Simulation summary

Crystal, Symmetry, System, Theory, Frequency below which phonons contribute 50% of κL [cm⁻¹], Frequency below which phonons contribute 90% of κL [cm⁻¹]
graphite (carbon), P6₃/mmc, at a temperature of 300 K, r2SCAN+rVV10, 289, 560
Ca2Mg(BO3)2, C2/m, at 300 K, r²SCAN, 98, 306
rhombohedral thorium(IV) nitride, R3̄m, at a temperature of 600 K, r²SCAN, 50, 310
CrMoSe4, P-6m2, at 300 K, r2SCAN+rVV10, 65, 118